We ran r2SCAN on SrCu₂As₂ (I4/mmm, No. 139) and found that its plasma frequency is 3.65 eV, its rms Fermi velocity is 5.47 ×10⁵ m/s, its resistivity times mean free path is 21.1 ×10⁻¹⁶ Ω m², its lowest plasma frequency is 3.28 eV, its highest plasma frequency is 3.83 eV and its resistivity times mean free path along best axis is 19.3 ×10⁻¹⁶ Ω m².
We ran r2SCAN+rVV10 on Ag2InAlTe4 (I-4) (at 300 K) and found that its lattice thermal conductivity is 1.4 W/(m K), its isotopically pure lattice thermal conductivity is 1.4 W/(m K), its lattice thermal conductivity in 100 nm grains is 0.82 W/(m K), its lattice thermal diffusivity is 1.2 mm²/s, its isochoric heat capacity is 1.25 MJ/(m³ K) and its heat capacity weighted anharmonic linewidth percent of frequency is 3.8.